compound	symmetry	method	result
chalcopyrite CuGaSe₂	-	WC	unit cell volume 347.7 Å³; number of formula units Z 4; volume per atom 21.73 Å³
Ti₃Mo	Cmmm	EAM (force field)	unit cell volume (Z = 4) 273.3 Å³
PdTe2	Pa-3	PBEsol	unit cell volume (Z = 4) 284.0 Å³
In₂Si₂S₅O	Cm	r2SCAN	unit cell volume 408.2 Å³; number of formula units Z 2; volume per atom 20.41 Å³
TlPtAsO6	P312	r2SCAN	unit cell volume 105.6 Å³; number of formula units Z 1
TiRuAl₂Si₂	F222	r2SCAN	unit cell volume 337.9 Å³; number of formula units Z 4
LiLa₂RuO₆	P2₁/c	PBEsol	unit cell volume 241.0 Å³; number of formula units Z 2
PbNd2O2	I4/mmm	r2SCAN	unit cell volume 230.0 Å³; number of atoms in the cell 10